Task: estimate the DFT-r2SCAN result for Zr5FeSb2 (I4/mcm).
Answer: zirconium 4d density of states at the Fermi energy per eV per zirconium atom 0.98, iron 3d density of states at the Fermi energy per eV per iron atom 0.70, antimony 5s density of states at the Fermi energy per eV per antimony atom 0.011 and antimony 5p density of states at the Fermi energy per eV per antimony atom 0.11